N on O's site in amorphous LaAlO3 (mean over sites) was studied in HSE06 (remark: this method missed its lab check; a learned potential made the glass; only 2 of 6 sites gave a value), where its vertical level above valence band (charge +1 to 0) equals 3.98 eV and its vertical level below conduction band (charge +1 to 0) equals 1.23 eV.
A C$_{O}$ center in non-crystalline SrTiO (atomic ratio Sr:Ti:O = 20:20:60) (arithmetic mean over sites) was studied in HSE06 (remark: this method missed its lab check; a learned potential made the glass), where its vertical level above valence band (charge -2 to -1) equals 2.15 eV and its vertical level below conduction band (charge -2 to -1) equals 2.66 eV.
Interstitial Cu in amorphous Si2N2O (mean over sites) was studied in HSE06 (remark: this method missed its lab check in oxides; a learned potential made the glass), where its vertical level above valence band (charge -1 to 0) equals 1.58 eV and its vertical level below conduction band (charge -1 to 0) equals 3.11 eV.
Ni on Si's site in amorphous Hf2Si2O5N2 (mean over sites) was studied in HSE06 (remark: this method missed its lab check in oxides; a learned potential made the glass; only 3 of 6 sites gave a value), where its vertical level above valence band (charge 0 to -1) equals 2.05 eV and its vertical level below conduction band (charge 0 to -1) equals 2.31 eV.
A C$_{Si}$ center in non-crystalline AlSiO (atomic ratio Al:Si:O = 25:12.5:62.5) (arithmetic mean over sites) was studied in HSE06 (remark: this method missed its lab check; a learned potential made the glass; HSE06 spreads holes too much in silica; only 3 of 6 sites gave a value), where its vertical level above valence band (charge -2 to -1) equals 1.39 eV and its vertical level below conduction band (charge -2 to -1) equals 4.41 eV.
Within HSE06, an Al$_{i}$ center in non-crystalline LaSiO (atomic ratio La:Si:O = 18.2:18.2:63.6) (arithmetic mean over sites) (remark: this method missed its lab check; a learned potential made the glass; only 2 of 6 sites gave a value) is found to have a vertical level above valence band (charge +2 to +1) of 5.12 eV and a vertical level below conduction band (charge +2 to +1) of 0.91 eV.
Within HSE06, a Fe$_{Hf}$ center in non-crystalline HfO (atomic ratio Hf:O = 33.3:66.7) (arithmetic mean over sites) (remark: this method missed its lab check; a learned potential made the glass; only 1 of 6 sites gave a value) is found to have a vertical level above valence band (charge 0 to +1) of -0.10 eV and a vertical level below conduction band (charge 0 to +1) of 5.86 eV.
Within HSE06, a Cr$_{Si}$ center in non-crystalline NaSiO (atomic ratio Na:Si:O = 22.2:22.2:55.6) (arithmetic mean over sites) (remark: this method missed its lab check; a learned potential made the glass; HSE06 spreads holes too much in silica; only 3 of 6 sites gave a value; often inside a band) is found to have a vertical level above valence band (charge -1 to -2) of 6.41 eV and a vertical level below conduction band (charge -1 to -2) of -1.16 eV.
Ge on Sn's site in amorphous SnO2 (mean over sites) was studied in HSE06 (remark: this method missed its lab check; a learned potential made the glass; only 2 of 6 sites gave a value), where its vertical level above valence band (charge +1 to 0) equals 2.46 eV, its vertical level below conduction band (charge +1 to 0) equals -0.17 eV, its vertical level above valence band (charge -2 to -1) equals 1.43 eV and its vertical level below conduction band (charge -2 to -1) equals 0.94 eV.
Within HSE06, a F$_{O}$ center in non-crystalline TiO (atomic ratio Ti:O = 33.3:66.7) (arithmetic mean over sites) (remark: this method missed its lab check; a learned potential made the glass) is found to have a vertical level above valence band (charge 0 to +1) of 2.45 eV and a vertical level below conduction band (charge 0 to +1) of 1.79 eV.
A V$_{O}$ center in non-crystalline AlHfO (atomic ratio Al:Hf:O = 25:12.5:62.5) (arithmetic mean over sites) was studied in HSE06 (remark: this method missed its lab check; a learned potential made the glass), where its vertical level above valence band (charge 0 to +1) equals 2.44 eV, its vertical level below conduction band (charge 0 to +1) equals 3.29 eV, its vertical level above valence band (charge -1 to 0) equals 4.09 eV, its vertical level below conduction band (charge -1 to 0) equals 1.69 eV, its vertical level above valence band (charge -2 to -1) equals 4.15 eV and its vertical level below conduction band (charge -2 to -1) equals 1.63 eV.
A Se$_{O}$ center in non-crystalline TaO (atomic ratio Ta:O = 28.6:71.4) (arithmetic mean over sites) was studied in HSE06 (remark: this method missed its lab check; a learned potential made the glass), where its vertical level above valence band (charge -1 to 0) equals 3.58 eV and its vertical level below conduction band (charge -1 to 0) equals 1.31 eV.
Within HSE06, B on Si's site in amorphous Si3N4 (mean over sites) (remark: this method missed its lab check in oxides; a learned potential made the glass; only 2 of 6 sites gave a value) is found to have a vertical level above valence band (charge -1 to 0) of 0.24 eV and a vertical level below conduction band (charge -1 to 0) of 4.07 eV.